Within HSE06 with r²SCAN's spin-orbit shift, BiTeCl on phosphorene (remark: unreliable, as it has next to no gap) is found to have a computed lower sheet's gap of 1.55 eV.
the 2D heterostructure PtTeSe/SnSe<sub>2</sub> was studied in HSE06 with r²SCAN's spin-orbit shift, where its computed lower sheet's gap equals 1.45 eV and its computed upper sheet's gap equals 1.13 eV.
SrFI on WS2 was studied in HSE06 with r²SCAN's spin-orbit shift, where its computed lower sheet's gap equals 2.04 eV and its computed upper sheet's gap equals 5.42 eV.
the 2D heterostructure CdBr<sub>2</sub>/WSi<sub>2</sub>N<sub>4</sub> was studied in HSE06 with r²SCAN's spin-orbit shift, where its computed lower sheet's gap equals 2.73 eV and its computed upper sheet's gap equals 4.38 eV.
Within HSE06 with r²SCAN's spin-orbit shift, the 2D heterostructure MgPSe<sub>3</sub>/BiOBr is found to have a computed lower sheet's gap of 3.08 eV and a computed upper sheet's gap of 3.04 eV.